RbNaMgZnAs2 in Pmm2, No. 25
functional: HSE
volume of the conventional unit cell: 156.3 Å³
number of atoms in the cell: 6

NaYS2 in R3m
functional: r²SCAN
unit cell volume (hexagonal axes, Z = 3): 278.2 Å³
volume per atom: 23.18 Å³

ScGaCO in R-3m, No. 166
functional: HSE
volume of the conventional unit cell (hexagonal axes): 285.9 Å³
number of atoms in the cell: 24

Mg3ZnBe4Te8 in P1, No. 1
functional: r²SCAN+rVV10
cell volume V: 430.1 Å³
number of formula units Z: 1
volume per atom: 26.88 Å³

Li3NbO4 in Pmmn, No. 59
functional: DFT-LDA
unit cell volume: 159.5 Å³
number of atoms in the cell: 16

Ac2AgSn in Fm-3m
functional: r²SCAN
conventional cell volume: 525.8 Å³
number of atoms in the cell: 16
volume per atom: 32.86 Å³

Ca2InGe2 in P4/mbm, No. 127
functional: r²SCAN
volume of the conventional unit cell: 240.1 Å³
number of atoms in the cell: 10

MgHgTe2 in P-4m2, No. 115
functional: r²SCAN
unit-cell volume: 138.4 Å³
number of formula units Z: 1

Hg2SSe in P-4m2, No. 115
functional: GGA-PBE
unit cell volume: 115.5 Å³
number of formula units Z: 1

SnGe3O8 in C2/m, No. 12
functional: MACE-MPA-0 (machine-learned potential)
conventional cell volume: 249.8 Å³
number of formula units Z: 2
volume per atom: 10.41 Å³

layered LiCoO2 in R-3m
functional: GGA-PBEsol
unit cell volume (hexagonal axes): 94.80 Å³
number of atoms in the cell: 12
volume per atom: 7.900 Å³

ScPt2Zn in P4/mmm, No. 123
functional: GGA-PBEsol
unit cell volume: 62.47 Å³
number of atoms in the cell: 4

SiO in C2, No. 5
functional: r²SCAN
unit cell volume: 2426 Å³
number of formula units Z: 80

Mg2Mn2S3Te in R3m, No. 160
functional: GGA-PBEsol
conventional cell volume (hexagonal axes, 24 atoms): 580.1 Å³

In4P3Sb in R3m
functional: PET-OMat-S (machine-learned potential)
unit-cell volume (hexagonal axes): 690.3 Å³
number of atoms in the cell: 24

AsOBr3 in Pnma, No. 62
functional: r²SCAN+D4
conventional cell volume: 618.0 Å³
number of atoms in the cell: 20